Rb₃AgO₂ (space group Ibam) | r2SCAN meta-GGA (remark: without LO-TO splitting) | top optical phonon 423 cm-1
Zn3Se2Cl2 (space group P-4m2) | HSE06 hybrid DFT | volume 25.4 Å³/atom
Lu₃AlO₆ (space group Cmc2₁), +3.6% biaxial strain in the (100) plane, other dimensions held | r2SCAN meta-GGA | mean electron mass 0.37 m_e
Ag₂PAsO₆ (space group P-1) | r2SCAN meta-GGA | energy of formation -1.17 eV/atom
AgHg₂InS₄ (space group I-42m), p-type transport | r2SCAN + spin-orbit coupling (remark: The undoped crystal's own electrons and holes change the coefficient by 10 μV/K or more up to 10¹⁹ per cm³ at 600 K and up to 10²⁰ at 900 K, and the second set's often at heavier doping and lower temperature too. Those values, of which some even have their sign reversed, hang on the gap, and on giving electrons and holes the same relaxation time. r2SCAN usually makes a gap too narrow. HSE06 gives these bands a gap of 0.90 eV) | Seebeck coefficient at 900 K (doping 1e+18 per cm³) -112 μV/K | Seebeck coefficient at 900 K (doping 1e+19 per cm³) 30 μV/K | Seebeck coefficient at 900 K (doping 1e+20 per cm³) 310 μV/K | Seebeck coefficient at 900 K (doping 1e+21 per cm³) 156 μV/K
C₁₂H₁₈N₄Se₂ (space group C2/c) | r2SCAN+rVV10 shifted to the HSE06 gap | onset of direct absorption at 1 per μm 4.19 eV | calculated onset above band gap 0.26 eV | onset of direct absorption at 10 per μm 4.23 eV | direct absorption at 589 nm 0.00 per μm | efficiency of an ideal solar cell 0.5 μm thick by direct absorption 0.0 %
Mg4ZnSe5 (space group P21), temperature: 900, bands: hse06, carriers: electrons, doping: 19 | perturbation theory (r2SCAN) | electronic permittivity, as AMSET was given it 4.6
Ba3La3YSe8 (space group R-3m) | r2SCAN+rVV10 | mean interband ε2 from 800 to 2500 nm 1.5